Simulation summary

compound & space group & system & theory & remark & result & measured \\
\hline
EuCo2As2 & I4/mmm & - & r2SCAN meta-GGA & - & CIELAB lightness L* 74; CIELAB red-green coordinate a* 2; colour coordinate b* 12; CIE 1976 a,b chroma 12 & - \\
cubic Y$_{12}$Zn$_6$Sn & Im$\bar{3}$ & - & r2SCAN meta-GGA & metallic, and in good metals electrons carry most of the heat & bulk modulus divided by modulus of rigidity 3.03; longitudinal sound velocity 3.87 km/s; transverse speed of sound 1.85 km/s; average sound velocity 2.08 km/s; T$_D$ 208 K; theoretical minimum κ$_L$ 0.47 W/(m K) & - \\
tetragonal MnAl$_3$ & I4/mmm & spin-unpolarized & r2SCAN meta-GGA & - & computed bandgap 0.00 eV & MnAl3 (phase not stated): band gap 0 eV (metallic, no gap) \\
AlGaSb$_2$(001) contacted by LaSi$_2$ & - & - & r2SCAN meta-GGA & - & interface energy E$_{int}$ -0.57 J/m2 & - \\
orthorhombic BCTSe & Ama2 & - & r²SCAN+rVV10 and r²SCAN & - & highest electromechanical coupling k² in the thickness-shear mode 0.8 %; maximum effective transverse piezoelectric coefficient e$_{31}$,f 0.34 C/m2; highest piezoelectric harvester figure of merit 1.0 GPa & - \\
trigonal RbMgAsCl$_6$ & P312 & - & r²SCAN+rVV10 & - & Rb-site V$_{zz}$ -3.17 ×10²¹ V/m²; asymmetry parameter of the electric field gradient at Rb 0.00; unsigned quadrupole coupling constant (QCC) of Rb 10.2 MHz; maximum rubidium nuclear quadrupole resonance (NQR) frequency 5.12 MHz; Mg-site V$_{zz}$ 0.041 ×10²¹ V/m²; asymmetry parameter of the electric field gradient at Mg 0.00 & - \\
monoclinic NiCoTe$_3$ & C2/m & spin-unpolarized & r²SCAN+rVV10 & - & average volume per atom 21.9 Å^3/atom & - \\
Ag on diamond(110) & - & - & r2SCAN meta-GGA & - & interface energy E$_{int}$ 5.25 J/m2 & - \\
half-Heusler ErNiSb & F$\bar{4}$3m & - & r2SCAN meta-GGA & - & high-frequency relative permittivity 16.6; ε$_{ion}$ 2.97; index of refraction (n) 4.07; Δn 0.000; sub-gap reflectivity R 0.367; electronic polarizability volume 12.3 Å³ per formula unit & - \\
rhombohedral CuGePS & R3m & Al at the Ge position & r²SCAN with HSE06 band edges & - & charge-state transition level (0/-1) referenced to the VBM 0.05 eV; charge-state transition level (0/-1) under the CBM 0.59 eV & - \\
triclinic C$_{19}$H$_{31}$ClN$_2$O & P1 & - & r²SCAN+rVV10 & - & average electron effective mass 15.00 m_e & - \\
orthorhombic TaVRh & Amm2 & - & r2SCAN meta-GGA & - & bare intraband plasma frequency ħω_p 2.29 eV; lowest unscreened intraband plasma energy over electric-field directions 2.16 eV; lowest plasmon frequency 18.09 eV; solar-weighted absorptance of an optically thick sample 37 %; luminous transmittance of a 10 nm thick film 14 %; hyperbolic bandwidth 0.00 eV & - \\
tetragonal Ba$_5$AgZn$_2$ & I4/mcm & - & r2SCAN meta-GGA & - & plasma frequency ω$_p$ 1.64 eV; v$_F$,rms 2.10 ×10⁵ m/s; product of electrical resistivity ρ and carrier mean free path λ 41.9 ×10⁻¹⁶ Ω m²; lowest Drude plasma frequency 1.51 eV; ω$_p$,max 1.70 eV; product of bulk resistivity and mean free path (ρ$_{0λ}$) along the optimal axis 39.6 ×10⁻¹⁶ Ω m² & - \\
NbMn4Fe & F-43m & - & r2SCAN meta-GGA & - & bare intraband plasma frequency ħω_p 2.34 eV; lowest plasmon frequency 10.49 eV; solar-weighted absorptance of an optically thick sample 37 %; luminous transmittance of a 10 nm thick film 13 %; avg. Im ε$_{inter}$ for λ from 800 to 2500 nm 55 & - \\
monoclinic K$_2$In$_2$GeO$_6$ & C2/m & - & r2SCAN meta-GGA & - & mean net atomic charge of K from Bader analysis 0.85 e; mean net atomic charge of In from Bader analysis 1.90 e; mean net atomic charge of Ge from Bader analysis 2.44 e; mean net atomic charge of O from Bader analysis -1.32 e & - \\
triclinic RbMnSn$_2$Br$_8$ & P$\bar{1}$ & 119Sn Mössbauer spectrum & r²SCAN+rVV10 & - & Sn isomer shift δ (vs. CaSnO$_3$ or SnO$_2$) 3.52 mm/s; quadrupolar splitting for Sn 0.50 mm/s; Sn-site V$_{zz}$ -5.76 ×10²¹ V/m²; asymmetry parameter of the electric field gradient at Sn 0.55 & - \\